Calculations on Na2BaMgPNO8 in P3 with MACE-MPA-0+D3(BJ) (machine-learned potential) yield a unit cell volume of 169.3 Å³ and a number of formula units Z of 1.

With r²SCAN, we obtain for ScTi3Pt3AuGe4 in Pmm2 a unit cell volume of 217.9 Å³ and a number of atoms in the cell of 12.

Calculations on Tl3Er2SbS6 in C2/m with r²SCAN+rVV10 yield a unit cell volume of 607.0 Å³, a number of atoms in the cell of 24 and a volume per atom of 25.29 Å³.

With r²SCAN, we obtain for Cs2Zn3Sn2 in R-3m a unit cell volume (hexagonal axes) of 959.9 Å³ and a number of formula units Z of 3.

Calculations on Sr2Ni2Ru2Si3Ge in C2 with r²SCAN yield a unit cell volume of 354.6 Å³, a number of formula units Z of 2 and a volume per atom of 17.73 Å³.

With r²SCAN, we obtain for AgGeSbSe3 in P2_1/c a unit cell volume (24 atoms) of 631.2 Å³.

Calculations on Mg2Mn3Fe7O16 in Pm with r²SCAN+U yield a unit cell volume (28 atoms) of 306.9 Å³.

Calculations on RbNaCO3 in P3m1 with GGA-PBEsol yield a unit cell volume of 189.6 Å³, a number of atoms in the cell of 12 and a volume per atom of 15.80 Å³.

With revPBE, we obtain for Nd4InSbS9 in P4_32_12 a unit cell volume (120 atoms) of 3041 Å³.

With r²SCAN, we obtain for Mg2Pd6B in P-62m a unit cell volume of 127.4 Å³, a number of atoms in the cell of 9 and a volume per atom of 14.16 Å³.

With vdW-DF3-opt2, we obtain for Ag3Ge in Pm-3m a unit cell volume (4 atoms) of 69.45 Å³ and a volume per atom of 17.36 Å³.

With r²SCAN, we obtain for LaMnN3 in C2/m a unit cell volume (Z = 4) of 283.6 Å³ and a volume per atom of 14.18 Å³.

Calculations on Sr2AgPuO6 in C2/m with r²SCAN yield a unit cell volume of 300.8 Å³ and a number of atoms in the cell of 20.

Calculations on YGa3 in Pm-3m with r²SCAN yield a unit cell volume (4 atoms) of 76.56 Å³.

With GGA-PBEsol, we obtain for CaY2Au2AgIn3 in Imm2 a unit cell volume (Z = 4) of 805.6 Å³.

Calculations on KNbO3 in Amm2 with GGA-PBEsol yield a unit cell volume of 128.3 Å³ and a number of formula units Z of 2.

Calculations on MgFeSi2O6 in C2/c with r²SCAN+U yield a unit cell volume (40 atoms) of 444.4 Å³.

With r²SCAN-L, we obtain for Nb4CN3 in P-3m1 a unit cell volume (8 atoms) of 86.75 Å³.

Calculations on Ba3Cu2Au2 in Immm with GGA-PBE yield a unit cell volume of 443.1 Å³, a number of formula units Z of 2 and a volume per atom of 31.65 Å³.

With rev-vdW-DF2, we obtain for ordered PbS0.25Se0.75 in Pmm2 a unit cell volume (8 atoms) of 229.4 Å³.

Calculations on GdAl4 in Imma with r²SCAN yield a unit cell volume (20 atoms) of 380.2 Å³.

With r²SCAN, we obtain for Pb6Se2S3 in C2 a unit cell volume of 636.2 Å³ and a number of atoms in the cell of 22.

Calculations on MgCo3Mn6O16 in P3m1 with SevenNet-l3i5 (machine-learned potential) (remark: not the ground state) yield a unit cell volume of 278.2 Å³, a number of atoms in the cell of 26 and a volume per atom of 10.70 Å³.

Calculations on Ba16Mn7GaO32 in C2/m with r²SCAN+U yield a unit cell volume (Z = 2) of 1653 Å³.

With rVV10, we obtain for C3H20N4Te10 in Fmm2 a unit cell volume of 2779 Å³, a number of atoms in the cell of 148 and a volume per atom of 18.78 Å³.

Calculations on Li5Mg2Cd2ZnTe5Br5 in Pmn2_1 with r²SCAN yield a unit cell volume of 1190 Å³, a number of formula units Z of 2 and a volume per atom of 29.75 Å³.

With r²SCANh, we obtain for PtGe23N32 in R-3m a unit cell volume (hexagonal axes, 168 atoms) of 1656 Å³.

With GGA-PBEsol, we obtain for In2B2As3Sb in Cm a unit cell volume (Z = 2) of 335.2 Å³.

Calculations on ordered In0.5Al0.5P0.25As0.75 in P3m1 with HSE yield a unit cell volume (8 atoms) of 199.4 Å³.

With GGA-PBEsol, we obtain for CsK2At3 in P-3m1 a unit cell volume (Z = 1) of 302.3 Å³ and a volume per atom of 50.38 Å³.

With PET-MAD-S 1.6 (machine-learned potential), we obtain for MoVN2 in P-6 a unit cell volume (Z = 3) of 111.9 Å³ and a volume per atom of 9.322 Å³.

Calculations on Hf3Ti5In2 in C2 with PET-OMAD-S (machine-learned potential) yield a unit cell volume of 381.2 Å³, a number of formula units Z of 2 and a volume per atom of 19.06 Å³.